{"compound": "Si17N21", "space_group": "C2/m", "method": "DFT-r2SCAN", "unit cell volume (152 atoms) [Å³]": 1702}